First-principles data

compound & symmetry & theory & energy difference ΔE with respect to the P4/mmm phase [meV/atom] \\
\hline
Au3Ni & I4/mmm, tetragonal & PET-OMat-S (machine-learned potential) & 31.17 \\